Calculations on rhombohedral strontium iodide in No. 166 with DFT-LDA yield a conventional cell volume (hexagonal axes, 18 atoms) of 741.9 Å³ and a volume per atom of 41.22 Å³.
With r2SCAN+D4, we obtain for MoPoO4(SO4) in P3m1 a conventional cell volume of 146.1 Å³ and a number of atoms in the cell of 11.
With PET-MAD-S 1.6 (machine-learned potential), we obtain for orthorhombic Ca3In2Sn in No. 65 a conventional cell volume (12 atoms) of 337.8 Å³ and a volume per atom of 28.15 Å³.
Calculations on RbCN in R3m with BEEF-vdW yield a conventional cell volume (hexagonal axes) of 215.9 Å³ and a number of atoms in the cell of 9.
With SevenNet-l3i5 (machine-learned potential), we obtain for trigonal C2N3Ta2Ti3 in No. 156 a conventional cell volume (10 atoms) of 106.9 Å³.
Calculations on tetragonal AuLi2PSe4 in No. 121 with MACE-MPA-0 (machine-learned potential) yield a conventional cell volume (16 atoms) of 384.0 Å³.
With rigid-ion Morse (force field), we obtain for rock-salt manganese(II) oxide in No. 225 (remark: not the ground state) a conventional cell volume (Z = 4) of 87.53 Å³.
Calculations on rhombohedral Br6InRb2Sc in No. 148 with DFT (PBEsol) yield a conventional cell volume (hexagonal axes, Z = 3) of 1063 Å³ and a volume per atom of 35.42 Å³.
Calculations on orthorhombic PtSiZr in No. 62 with DFT (PBEsol) yield a conventional cell volume of 192.7 Å³ and a number of formula units Z of 4.
With r2SCAN meta-GGA, we obtain for rhombohedral Ag4AlCu3 in No. 160 a conventional cell volume (hexagonal axes) of 359.4 Å³ and a number of atoms in the cell of 24.
Calculations on orthorhombic CdCsF2I in No. 47 with DFT (PBE) yield a conventional cell volume of 277.4 Å³ and a number of atoms in the cell of 10.
With DFT (PBEsol), we obtain for CrMoCo8 in P4/m (remark: doubtful) a conventional cell volume of 107.1 Å³, a number of formula units Z of 1 and a volume per atom of 10.71 Å³.